Calculated properties

Compound	Space group	Functional	Result
Lu15InV16O64	I-4m2, #119	r²SCAN	volume of the conventional unit cell (Z = 2) 2440 Å³
Hf3NbN4	P-6m2, #187	r²SCAN	volume of the conventional unit cell (Z = 1) 90.88 Å³